Calculations on brownmillerite Sr2Fe2O5 (No. 46) with r²SCAN+U yield a bulk modulus B0 of 128 GPa.

With r²SCAN, we obtain for AgAlSnSe4 (Imma) an energy separation between the two highest valence bands of 0.00 eV.